Computed values

## Rb3LiPa3S8 [R-3m]
r2SCAN+rVV10 results
conduction-band effective mass: 22.00 m0

## Ba$_2$Mg$_2$P$_3$ [C2/m]
r2SCAN+rVV10 shifted to the HSE06 gap results
computed absorption onset relative to the band gap: 0.14 eV
photon energy at which the direct absorption coefficient reaches 10 μm⁻¹: 2.23 eV
direct contribution to the absorption coefficient at 589 nm: 5.4 per μm
theoretical maximum power conversion efficiency of a 0.5 μm thick solar cell from direct absorption: 22.9 %